Calculated properties

## NZP-type SrZr4(PO4)6, zirconium-on-strontium antisite (ZrSr)
r²SCAN with HSE06 band edges results
unpaired electron number in the q = +2 state: 0.00
unpaired electron number in the q = +1 state: 1
unpaired electron number in the q = 0 state: 2
unpaired electron number in the q = -1 state: 1

## intermetallic Nb14WAl (space group P4/mmm, no. 123)
r²SCAN results
principal component of the electric field gradient at the tungsten site: 4.33 ×10²¹ V/m²
electric field gradient asymmetry η at the tungsten nucleus: 0.00
principal component of the electric field gradient at the aluminum site: -0.08 ×10²¹ V/m²
electric field gradient asymmetry η at the aluminum nucleus: 0.00
magnitude of CQ(Al): 0.271 MHz
highest pure quadrupole resonance frequency of aluminum: 0.081 MHz

## TiTaRuAl5 (space group P4/mmm), neutral Ta-on-Al antisite (next to 8 Al and 4 Ta), 32-atom cell
r²SCAN results
mean density of states in a window of roughly ±0.4 eV centred on EF: 0.602 states/eV per atom

## copper iron selenide (Cu3Fe3Se8) (space group R-3m, no. 166)
r²SCAN results
remark: the magnetic order is undecided
highest magnetic moment on any atom: 3.18 μB
magnetisation μ0M: 0.12 T
abs((N_↑ − N_↓)/(N_↑ + N_↓)) at EF: 3 %
energy gain of the FM state over the most stable alternative spin configuration: -1.6 meV per magnetic atom